{"compound": "H2 Zn1", "space_group": "No. 122", "method": "r²SCAN", "density [g/cc]": 3.12, "E_compound − E_competing phases [meV atom⁻¹]": 65, "E_coh per atom [eV per atom]": 1.98}
{"compound": "NbMoS2Br2", "space_group": "Imm2", "system": "no spin", "method": "r2SCAN+rVV10", "density [g/cc]": 5.31, "E_coh per atom [eV per atom]": 4.72}
{"compound": "Br3 Cl1 Hg2", "space_group": "No. 26", "method": "r2SCAN+rVV10", "density [g/cc]": 6.11, "E_coh per atom [eV per atom]": 1.82}
{"compound": "SrCoSi", "space_group": "P4/nmm", "method": "r²SCAN", "density [g/cc]": 4.23, "E_coh per atom [eV per atom]": 4.15, "DOS(EF) [per eV per atom]": 0.48}
{"compound": "Cu1 Lu1 Te2", "space_group": "No. 10", "method": "r2SCAN+rVV10", "density [g/cc]": 7.71, "E_compound − E_competing phases [meV atom⁻¹]": 34, "E_coh per atom [eV per atom]": 4.39}
{"compound": "Ca1 Mo2 O4", "space_group": "No. 141", "method": "r2SCAN+U", "density [g/cc]": 5.51}
{"compound": "B3 K1 N6 Sr4", "space_group": "No. 229", "method": "r²SCAN", "density [g/cc]": 3.63, "E_compound − E_competing phases [meV atom⁻¹]": 20, "E_coh per atom [eV per atom]": 5.11}
{"compound": "Ag1 Br2 Hg2 P1", "space_group": "No. 122", "method": "r2SCAN+D4", "density [g/cc]": 6.81, "E_compound − E_competing phases [meV atom⁻¹]": 21}
{"compound": "Ti4Mo2CN", "space_group": "P-3m1", "method": "r²SCAN", "density [g/cc]": 6.406, "average nearest-neighbor distance [Å]": 2.284, "a-axis lattice constant [Å]": 2.929, "unit-cell edge length c [Å]": 14.28, "Mo-site bond length averaged over the 12 nearest neighbours [Å]": 2.914}
{"compound": "B1 Cd1 Li1 O3", "space_group": "No. 174", "lab value": "density = 4.5 g/cm³ (hexagonal, single crystal)", "method": "r²SCAN", "density [g/cc]": 4.56, "E_compound − E_competing phases [meV atom⁻¹]": -19, "E_coh per atom [eV per atom]": 5.04}
{"compound": "Na2 S1", "space_group": "No. 129", "lab value": "Na2 S1 (C1, Fm-3m): density = 1.856 g/cm³; Na2 S1 (antifluorite, Fm-3m): cohesive energy = 207.4 kcal/mol", "method": "r²SCAN", "density [g/cc]": 1.99, "E_coh per atom [eV per atom]": 2.90}
{"compound": "L21 DyAu₂In", "method": "GGA-PBE", "density [g/cc]": 13.01, "E_compound − E_competing phases [meV atom⁻¹]": -27, "DOS(EF) [per eV per atom]": 0.42}
{"compound": "BaEuBe2Si2", "space_group": "P-3m1", "method": "r²SCAN", "density [g/cc]": 4.58, "E_coh per atom [eV per atom]": 3.86, "DOS(EF) [per eV per atom]": 0.62}
{"compound": "S3 Sb2", "space_group": "No. 4", "lab value": "S3 Sb2 (Pnma): cohesive energy = 3.12 eV per atom (heats of formation); S3 Sb2 (stibnite, Pnma): density = 4.6276 g/cm³ (X-ray)", "method": "r2SCAN+rVV10", "density [g/cc]": 4.10, "E_coh per atom [eV per atom]": 3.24}
{"compound": "Cl4 Re1", "space_group": "No. 64", "method": "r2SCAN+rVV10", "density [g/cc]": 4.77, "E_compound − E_competing phases [meV atom⁻¹]": 67, "E_coh per atom [eV per atom]": 3.48}
{"compound": "Hf2 Pt3 Sc3", "space_group": "No. 193", "method": "r²SCAN", "density [g/cc]": 11.44, "E_compound − E_competing phases [meV atom⁻¹]": 64, "E_coh per atom [eV per atom]": 6.25, "DOS(EF) [per eV per atom]": 1.06}